Li2AgSb (F-43m, #216), 121Sb Mössbauer resonance
functional: r²SCAN
δ(Sb) relative to InSb: 1.63 mm/s
eQV_zz(Sb): 0.00 mm/s

half-Heusler TaRuSb, 121Sb Mössbauer resonance
functional: r²SCAN
δ(Sb) relative to InSb: 3.09 mm/s
eQV_zz(Sb): 0.00 mm/s

La8SnSb3Te4 (R-3m), 121Sb Mössbauer spectrum
functional: r2SCAN+rVV10
δ(Sb) relative to InSb: 1.19 mm/s
eQV_zz(Sb): -0.81 mm/s
principal component of the electric field gradient at the antimony site: 1.85 ×10²¹ V/m²
ηQ(Sb): 0.60

Ni2IrSb (P4/mmm), 121Sb Mössbauer spectrum
functional: r²SCAN
δ(Sb) relative to InSb: 2.99 mm/s
eQV_zz(Sb): -1.69 mm/s
principal component of the electric field gradient at the antimony site: 3.85 ×10²¹ V/m²
ηQ(Sb): 0.00